Calculated properties

cubic perovskite CsCdF3 (Pm-3m) was studied in DFT (PBEsol), where its conventional cell volume equals 89.14 Å³ and its number of atoms in the cell equals 5. Within DFT (PBEsol), monoclinic Nb2 Pt3 Ru6 Ta1 (C2/m) is found to have a conventional cell volume of 348.7 Å³ and a number of atoms in the cell of 24. Within PET-MAD-S 1.6 (machine-learned potential), rhombohedral Al1 N2 Ti1 (R3m) is found to have a volume of the conventional unit cell (hexagonal axes, 12 atoms) of 135.4 Å³. Within DFT (PBEsol), tetragonal O6 Ru1 Sr2 Zr1 (I4/m) is found to have a volume of the unit cell of 255.8 Å³, a number of atoms in the cell of 20 and a volume per atom of 12.79 Å³. cubic ordered Mg$_{0.75}$Zn$_{0.25}$S (Pm$\bar{3}$m) was studied in DFT (r2SCAN), where its conventional cell volume (8 atoms) equals 138.2 Å³ and its volume per atom equals 17.27 Å³. orthorhombic Ca2 In1 Zn3 (Fmmm) was studied in DFT (r2SCAN), where its conventional cell volume equals 1088 Å³, its number of atoms in the cell equals 48 and its volume per atom equals 22.67 Å³. Within PET-OMAD-S (machine-learned potential), Ga2AlP2Sb (Cm) is found to have a cell volume (12 atoms) of 271.7 Å³ and a volume per atom of 22.64 Å³. Within hybrid DFT (HSE06), tetragonal I2 K2 Na1 O1 Rb1 (I4mm) is found to have a unit-cell volume (14 atoms) of 491.0 Å³ and a volume per atom of 35.07 Å³. orthorhombic B3 N4 Sb1 (Pmm2) was studied in PBE+D3(BJ), where its unit cell volume (Z = 1) equals 104.7 Å³. Within DFT (r2SCAN), orthorhombic Ge2 La1 Ni5 (Immm) is found to have a volume of the unit cell of 232.6 Å³ and a number of formula units Z of 2. Within MACE-MPA-0 (machine-learned potential), monoclinic Al2 B3 In1 N6 (Cm) is found to have a unit-cell volume of 242.5 Å³ and a number of atoms in the cell of 24. cubic aluminum antimonide (AlSb) (F$\bar{4}$3m) was studied in DFT (PBE), where its volume of the conventional unit cell (Z = 4) equals 242.0 Å³ and its volume per atom equals 30.26 Å³. Within DFT (PBEsol), monoclinic Co1 Fe2 Ni2 Pd2 (Pm) is found to have a unit-cell volume of 168.9 Å³ and a number of formula units Z of 2. Within DFT (PBEsol), trigonal C1 Hf1 N5 Nb5 (P3m1) is found to have a conventional cell volume of 128.8 Å³ and a number of formula units Z of 1. Within DFT (PBEsol), tetragonal Se1 Si1 Th1 (I4/mmm) is found to have a unit-cell volume (Z = 4) of 273.3 Å³. Within DFT (PBEsol), tetragonal Ge1 Pt3 Sc1 (P4mm) is found to have a volume of the conventional unit cell of 89.24 Å³ and a number of atoms in the cell of 5. Within DFT (r2SCAN), tetragonal calcium nickel nitride (CaNiN) (P4$_{2}$/mmc) is found to have a unit cell volume of 87.54 Å³, a number of atoms in the cell of 6 and a volume per atom of 14.59 Å³. Within DFT (r2SCAN), rhombohedral Cu5 Hf2 In1 (R$\bar{3}$m) is found to have a cell volume (hexagonal axes, 24 atoms) of 358.3 Å³ and a volume per atom of 14.93 Å³. trigonal Ga2 In1 N3 (P3m1) was studied in SevenNet-l3i5 (machine-learned potential), where its cell volume (12 atoms) equals 157.7 Å³. orthorhombic Al1 Ru3 (Immm) was studied in SevenNet-l3i5 (machine-learned potential) (remark: doubtful: it relaxed to a cell whose proportions differ from the given one's by over 8%), where its volume of the conventional unit cell equals 110.6 Å³ and its number of atoms in the cell equals 8. Within DFT (PBE), hexagonal Ba1 S6 Sr1 Ti2 (P$\bar{6}$m2) is found to have a conventional cell volume of 227.4 Å³ and a number of formula units Z of 1. PmN (Fm-3m) was studied in DFT (r2SCAN), where its volume of the unit cell (Z = 4) equals 132.9 Å³ and its volume per atom equals 16.61 Å³. Within revTPSS, orthorhombic sodium metasilicate (Na$_{2}$SiO$_{3}$) (Cmc2$_{1}$) is found to have a unit cell volume (Z = 4) of 314.4 Å³ and a volume per atom of 13.10 Å³. Zn5SSe4 (R3m) was studied in DFT (PBEsol), where its unit-cell volume (hexagonal axes) equals 652.8 Å³ and its number of formula units Z equals 3.